Calculated properties

* TaNbFe2 intermetallic [Fm-3m, No. 225]: r2SCAN with spin–orbit coupling orbital moment per Nb atom (M ∥ a) -0.026 μB, orbital moment per Fe atom (M ∥ a) 0.038 μB
* Li2CdPbBr6 [R3]: DFT-HSE06 theoretical lowest direct bandgap 4.137 eV
* CsCl-type CsAu [Pm-3m, No. 221]: DFT-r2SCAN bulk modulus B_0 14 GPa
* CaAu2F8 (calcium gold fluoride) [I422, No. 97], conduction electrons: r2SCAN with spin–orbit coupling Seebeck coefficient at 900 K and a carrier concentration of 1e+18 cm⁻³ -819 μV/K, Seebeck coefficient at 900 K and a carrier concentration of 1e+19 cm⁻³ -621 μV/K, Seebeck coefficient at 900 K and a carrier concentration of 1e+20 cm⁻³ -423 μV/K, Seebeck coefficient at 900 K and a carrier concentration of 1e+21 cm⁻³ -226 μV/K
* α-SrGe(PO4)2, conduction electrons: r2SCAN with spin–orbit coupling Seebeck coefficient at 600 K and a carrier concentration of 1e+18 cm⁻³ -539 μV/K, Seebeck coefficient at 600 K and a carrier concentration of 1e+19 cm⁻³ -343 μV/K, Seebeck coefficient at 600 K and a carrier concentration of 1e+20 cm⁻³ -167 μV/K, Seebeck coefficient at 600 K and a carrier concentration of 1e+21 cm⁻³ -84 μV/K
* GaN (gallium nitride), S_{N}-O_{N} associate: DFT-HSE06 binding energy of the complex for (O_{N}–S_{N}) (q = +2) formed from O_{N} (q = +1) + S_{N} (q = +1) (positive = bound) -0.43 eV, binding energy of the complex for (O_{N}–S_{N}) (q = 0) formed from O_{N} (q = +1) + S_{N} (q = +1) + 2 e⁻ (positive = bound) -0.24 eV
* C16H11ISe [P1]: DFT (LDA) (remark: doubtful) hole effective mass (harmonic mean over directions) 5.162 m0
* ZnHfN2 (zinc hafnium nitride) [P3m1, No. 156]: a search for hops corrected in HSE06 (with a learned potential, which alone relaxed some or all structures) HSE06 diffusion barrier for interstitial copper along the most favourable path 0.775 eV
* La2NiPdSb2 (lanthanum nickel palladium antimonide) [P-6m2, No. 187]: DFT-r2SCAN Ni quadrupolar coupling constant C_Q (absolute value) 14.8 MHz, highest Ni NQR frequency 7.39 MHz, zz component of the Pd electric-field-gradient tensor in its principal axis system 15.7 ×10²¹ V/m², asymmetry parameter of the electric field gradient at Pd 0.00, Pd quadrupolar coupling constant C_Q (absolute value) 250 MHz, highest Pd NQR frequency 75.0 MHz
* Ag3InSn2 intermetallic [Cmcm, No. 63]: DFT-r2SCAN bare intraband plasma frequency ħω_p 6.09 eV, lowest principal unscreened plasma frequency 5.90 eV, lowest bulk plasmon energy 10.92 eV, LSPR quality factor −ε′/ε″ (λ = 633 nm) 1.1, solar-weighted absorptance of an optically thick sample 22 %, VLT (10 nm film) 20 %
* Ti3Rh2Sn3 intermetallic [P-62m, No. 189]: DFT-r2SCAN bulk modulus B_0 133 GPa
* Ba2Ir3O9 [I23], (111) surface, ending in Ba (out of BaO3) over 3 O: DFT-r2SCAN workfunction 3.40 eV